Computed values

Zr5Ir3 (P6_3/mcm, #193) by r²SCAN => superconducting transition temperature for μ* = 0.10 5.0 K, superconducting transition temperature for μ* = 0.16 2.7 K
MgCu2-type ZrW2 by r²SCAN => superconducting transition temperature for μ* = 0.10 0.00 K, superconducting transition temperature for μ* = 0.16 0.00 K
LaCu2GaSi (P4/nmm, #129) by r²SCAN => superconducting transition temperature for μ* = 0.10 0.76 K, superconducting transition temperature for μ* = 0.16 0.12 K
MgAl2 (I4_1/amd, #141) by r²SCAN => superconducting transition temperature for μ* = 0.10 2.0 K, superconducting transition temperature for μ* = 0.16 0.45 K
Ti3CuO (Cmcm, #63) by r²SCAN => superconducting transition temperature for μ* = 0.10 3.6 K, superconducting transition temperature for μ* = 0.16 1.4 K